formula	symmetry	theory	result
Si2GeSn	R3m	DFT (PBEsol)	unit cell volume (hexagonal axes) 287.1 Å³; number of formula units Z 3; volume per atom 23.92 Å³
ScHBr2	P63/mmc, hexagonal	r2SCAN+D3(BJ)	unit cell volume 154.0 Å³; number of atoms in the cell 8
LaCuAlSi2	I-4m2	r2SCAN+SOC	unit cell volume (10 atoms) 181.4 Å³; volume per atom 18.14 Å³
TiCu3	P63/mmc, hexagonal	PET-OMAD-S (machine-learned potential)	unit cell volume (Z = 2) 100.9 Å³; volume per atom 12.61 Å³
Ca2AgAu3Si2S8	P2, monoclinic	DFT (PBEsol)	unit cell volume (Z = 1) 349.5 Å³; volume per atom 21.84 Å³
La3Rh2Ir7	R-3m	DFT (r2SCAN)	unit cell volume (hexagonal axes, 36 atoms) 661.7 Å³
HoNiSi2	Cmcm, orthorhombic	DFT (r2SCAN)	unit cell volume 254.4 Å³; number of atoms in the cell 16
Ca3IrZn2	Pnma, orthorhombic	DFT (r2SCAN)	unit cell volume 612.2 Å³; number of formula units Z 4; volume per atom 25.51 Å³
BeNi	Pm-3m	PET-OMat-S (machine-learned potential)	unit cell volume 17.64 Å³; number of formula units Z 1
SrCa3Ag4	P3m1, trigonal	PET-OMat-S (machine-learned potential)	unit cell volume 260.2 Å³; number of atoms in the cell 8
Cu4SnGe	Cmcm, orthorhombic	DFT (PBEsol)	unit cell volume 340.3 Å³; number of formula units Z 4
half-Heusler titanium cobalt antimonide	-	HSEsol	unit cell volume (12 atoms) 192.0 Å³; volume per atom 16.00 Å³
NBBF	Ccc2, orthorhombic	r2SCAN+rVV10	unit cell volume (Z = 4) 507.2 Å³
KSeS7	Cm, monoclinic	rVV10	unit cell volume 490.5 Å³; number of formula units Z 2; volume per atom 27.25 Å³
C15 MgZn2	-	SevenNet-l3i5 (machine-learned potential)	unit cell volume (24 atoms) 404.6 Å³
MgSn2O3	P21/m, monoclinic	PET-OMat-S+D3(BJ) (machine-learned potential)	unit cell volume 177.5 Å³; number of atoms in the cell 12